DFT results

Crystal & Symmetry & Theory & Remark & Result \\
\hline
ordered Cd$_{0.75}$Zn$_{0.25}$S & R$\bar{3}$m, rhombohedral & HSE06 hybrid DFT & - & unit cell volume (hexagonal axes) 462.5 Å³; number of atoms in the cell 24 \\
chalcopyrite zinc germanium phosphide & I$\bar{4}$2d, tetragonal & rev-vdW-DF2 & - & cell volume 323.0 Å³; number of formula units Z 4 \\
Sr$_{2}$AuO$_{2}$I & R$\bar{3}$m, rhombohedral & GGA-PBEsol & - & unit cell volume (hexagonal axes, 18 atoms) 433.9 Å³; volume per atom 24.10 Å³ \\
Cd$_{4}$ZnO$_{5}$ & I4/m, tetragonal & HSE06 hybrid DFT & - & unit-cell volume 248.0 Å³; number of formula units Z 2; volume per atom 12.40 Å³ \\
La$_{3}$Pb$_{4}$ & Immm, orthorhombic & GGA-PBEsol & - & unit-cell volume 459.5 Å³; number of formula units Z 2 \\
1T-manganese diselenide & - & BEEF-vdW & doubtful: it relaxed to a cell whose proportions differ from the given one's by over 8% & conventional cell volume (3 atoms) 70.89 Å³; volume per atom 23.63 Å³ \\
CdSiN2 & R3m & GGA-PBE & - & conventional cell volume (hexagonal axes, Z = 3) 149.5 Å³ \\
Hg3SSeTe & Cm & Stillinger-Weber (force field) & - & cell volume V (Z = 2) 345.0 Å³ \\
Ti$_{2}$NbCo$_{8}$Al & Fmmm, orthorhombic & GGA-PBEsol & - & cell volume 1107 Å³; number of atoms in the cell 96 \\
BaCuP & P-6m2 & r2SCAN+rVV10 & - & conventional cell volume (3 atoms) 68.67 Å³ \\
Ru3H & P-3m1 & r2SCAN meta-GGA & - & cell volume 42.72 Å³; number of formula units Z 1 \\
Cs5RbO2Br2 & I4/mmm & MACE-MPA-0 (machine-learned potential) & - & conventional cell volume 780.8 Å³; number of atoms in the cell 20 \\
Tl$_{2}$ZrCl$_{4}$I$_{2}$ & C2/m, monoclinic & PET-OMAD-S (machine-learned potential) & - & volume of the conventional unit cell 566.0 Å³; number of atoms in the cell 18; volume per atom 31.45 Å³ \\
GdCoC$_{4}$ & Cmmm, orthorhombic & r2SCAN meta-GGA & - & cell volume (Z = 2) 140.5 Å³; volume per atom 11.71 Å³ \\
magnesium indium telluride & P$\bar{4}$2m, tetragonal & GGA-PBEsol & - & cell volume (Z = 1) 241.6 Å³; volume per atom 34.52 Å³ \\
hafnium digermanide & Cmcm, orthorhombic & r2SCAN meta-GGA & - & volume of the unit cell 213.5 Å³; number of atoms in the cell 12; volume per atom 17.79 Å³ \\
ErSeO$_{3}$Cl & Pnma, orthorhombic & GGA-PBEsol & - & volume of the conventional unit cell 430.2 Å³; number of atoms in the cell 24; volume per atom 17.92 Å³ \\
TiPBr & P3m1, trigonal & r2SCAN+D3(BJ)-ATM & - & unit cell volume 66.28 Å³; number of formula units Z 1 \\
Pb$_{2}$HfSnO$_{6}$ & Pmm2, orthorhombic & r2SCAN meta-GGA & - & volume of the conventional unit cell 139.9 Å³; number of atoms in the cell 10 \\
Ta$_{3}$Fe & Pm$\bar{3}$n, cubic & PET-OMat-S (machine-learned potential) & - & unit cell volume 131.5 Å³; number of atoms in the cell 8 \\
Na & Fm-3m & GGA-PBEsol & - & unit cell volume 145.3 Å³; number of atoms in the cell 4 \\
Y$_{4}$CoAu$_{3}$Pb$_{4}$ & P$\bar{4}$3m, cubic & r2SCAN meta-GGA & - & unit-cell volume (Z = 1) 306.5 Å³ \\
ErCr$_{2}$Ga$_{3}$ & Cmcm, orthorhombic & GGA-PBE & - & volume of the conventional unit cell 409.7 Å³; number of formula units Z 4; volume per atom 17.07 Å³ \\
In4PSb3 & R3m & HSE06 hybrid DFT & - & volume of the unit cell (hexagonal axes, 24 atoms) 783.2 Å³ \\